| Formula | Symmetry | Case | Method | Remark | Result |
|---|---|---|---|---|---|
| scheelite scandium vanadate | - | scandium-site praseodymium, growth conditions most conducive to defect formation | r2SCAN with HSE06 band edges | further charges may be stable | formation energy E_f of the defect with charge 0 for a Fermi level at the top of the valence band 0.99 eV |
| Mg₂B₂₄C | P4̄n2 | carbon-site aluminum, growth conditions most conducive to defect formation | r2SCAN with HSE06 band edges | further charges may be stable | formation energy E_f of the defect with charge +3 for a Fermi level at the top of the valence band 4.34 eV; formation energy E_f of the defect with charge +2 for a Fermi level at the top of the valence band 4.57 eV; formation energy E_f of the defect with charge +1 for a Fermi level at the top of the valence band 4.76 eV; formation energy E_f of the defect with charge 0 for a Fermi level at the top of the valence band 5.80 eV; formation energy E_f of the defect with charge -1 for a Fermi level at the top of the valence band 7.54 eV |